Task: estimate the DFT-r2SCAN result for Y2ScRh3 [Cmmm].
Answer: Im ε_inter at ħω = 0.5 eV 80, Im ε_inter at ħω = 0.75 eV 43, Im ε_inter at ħω = 1 eV 34, Im ε_inter at ħω = 1.25 eV 19, Im ε_inter at ħω = 1.5 eV 14 and Im ε_inter at ħω = 2 eV 9.4

Q: What does DFT-r2SCAN give for CaLaAuSi3 (calcium lanthanum gold silicide) [Fmmm]?
A: The Im ε_inter at ħω = 3 eV is 15 and the Im ε_inter at ħω = 5 eV is 8.0.

Task: estimate the DFT-r2SCAN result for Ti6Co2N (titanium cobalt nitride) [P21/c].
Answer: Im ε_inter at ħω = 0.5 eV 66, Im ε_inter at ħω = 0.75 eV 48, Im ε_inter at ħω = 1 eV 36, Im ε_inter at ħω = 1.25 eV 32, Im ε_inter at ħω = 1.5 eV 29 and Im ε_inter at ħω = 2 eV 24

Task: estimate the DFT-r2SCAN result for intermetallic ZrV2Mn3 [P4/mmm].
Answer: Im ε_inter at ħω = 3 eV 19 and Im ε_inter at ħω = 5 eV 9.8

Task: estimate the DFT-r2SCAN result for intermetallic Nb4MoRu3 [Pmmm].
Answer: Im ε_inter at ħω = 0.5 eV 92, Im ε_inter at ħω = 0.75 eV 56, Im ε_inter at ħω = 1 eV 40, Im ε_inter at ħω = 1.25 eV 33, Im ε_inter at ħω = 1.5 eV 33 and Im ε_inter at ħω = 2 eV 42

Task: estimate the DFT-r2SCAN result for NbNiSb [Pnma].
Answer: Im ε_inter at ħω = 0.5 eV 71, Im ε_inter at ħω = 0.75 eV 49, Im ε_inter at ħω = 1 eV 38, Im ε_inter at ħω = 1.25 eV 28, Im ε_inter at ħω = 1.5 eV 27 and Im ε_inter at ħω = 2 eV 19

Task: estimate the DFT-r2SCAN result for SrAuAs (strontium gold arsenide) [P63/mmc].
Answer: Im ε_inter at ħω = 3 eV 12 and Im ε_inter at ħω = 5 eV 6.1

Task: estimate the DFT-r2SCAN result for Mn4Al13Si4 (manganese aluminum silicide) [F-43m].
Answer: Im ε_inter at ħω = 3 eV 25 and Im ε_inter at ħω = 5 eV 11

Task: estimate the DFT-r2SCAN result for intermetallic Sr2Pd2ZnAl [Ibam].
Answer: Im ε_inter at ħω = 0.5 eV 70, Im ε_inter at ħω = 0.75 eV 36, Im ε_inter at ħω = 1 eV 29, Im ε_inter at ħω = 1.25 eV 23, Im ε_inter at ħω = 1.5 eV 18 and Im ε_inter at ħω = 2 eV 12

Task: estimate the DFT-r2SCAN result for intermetallic Rh3PtGa4 [I4/mmm].
Answer: Im ε_inter at ħω = 3 eV 11 and Im ε_inter at ħω = 5 eV 6.0

Task: estimate the DFT-r2SCAN result for YRhSn2 [Cmcm].
Answer: Im ε_inter at ħω = 0.5 eV 26, Im ε_inter at ħω = 0.75 eV 32, Im ε_inter at ħω = 1 eV 21, Im ε_inter at ħω = 1.25 eV 26, Im ε_inter at ħω = 1.5 eV 22 and Im ε_inter at ħω = 2 eV 18

Q: What does DFT-r2SCAN give for intermetallic La2PtGa7 [P4mm]?
A: The Im ε_inter at ħω = 0.5 eV is 108, the Im ε_inter at ħω = 0.75 eV is 66, the Im ε_inter at ħω = 1 eV is 43, the Im ε_inter at ħω = 1.25 eV is 32, the Im ε_inter at ħω = 1.5 eV is 31 and the Im ε_inter at ħω = 2 eV is 27.